Computed values

Within r²SCAN+U, NaMnO2 (Pmmn) is found to have a shear modulus of 70.6 GPa, a Young's modulus of 173 GPa, a Poisson ratio of 0.22, a density of 4.23 g/cm³, a hydrostatic bulk modulus of 95.8 GPa and a universal anisotropy index of 0.74. As measured, NaMnO2 (Pmmn) has a density of 4.2 g/cm³ (β).
Within r²SCAN+rVV10, C8H8BrNO (P-1) is found to have a mean Bader charge (C) of 0.06 e, a mean Bader charge (H) of 0.14 e, a mean Bader charge (O) of -0.78 e, a mean Bader charge (N) of -0.69 e and a mean Bader charge (Br) of -0.08 e.
NiRh4Ge2 (R-3m) was studied in DFT (r2SCAN), where its calculated band gap equals 0.00 eV.
Zr3NiGa3 (C2/m) was studied in DFT (r2SCAN), where its unscreened plasma energy of free electrons equals 2.58 eV, its least unscreened plasma energy over polarisations equals 2.00 eV, its lowest plasmon equals 15.92 eV, its sunlight absorbed by an opaque piece equals 47 %, its daylight through a 10 nm film equals 31 % and its width of hyperbolic range equals 0.00 eV.
ZnCd5Se2Te4 (P3m1) was studied in LC-ωPBE, where its calculated band gap equals 5.53 eV.
Within DFT (r2SCAN), Mg4Pd2Pt (R-3m) is found to have a plasma frequency of 5.81 eV, a rms Fermi velocity of 7.76 ×10⁵ m/s, a resistivity times mean free path of 11.9 ×10⁻¹⁶ Ω m², a lowest plasma frequency of 5.73 eV, a highest plasma frequency of 5.85 eV and a resistivity times mean free path along best axis of 11.8 ×10⁻¹⁶ Ω m².
A vacant Rh site in Hf2RhIrAs2 (Pm) (site 1a at 0.19 0 0.56, in the growth that favours it most) was studied in r²SCAN with HSE06 band edges, where its formation energy with Fermi level at valence band top (charge +1) equals 0.62 eV and its formation energy with Fermi level at valence band top (charge 0) equals 1.18 eV.
Within r²SCAN+rVV10 with HSE06 band edges, a C atom occupying an O lattice site in Ta6O13(TeO3)2 (P63/m) (site 12i at 0.06 0.63 0.56) (remark: further charges may be stable) is found to have a zero phonon line (hole capture at charge -2) of 2.29 eV, a relaxation energy (hole capture at charge -2) of 0.79 eV, a mean phonon energy (hole capture at charge -2) of 63 meV, a lower bound on the Huang Rhys factor (hole capture at charge -2) of 12.5 and an emission peak if radiative (hole capture at charge -2) of 1.50 eV.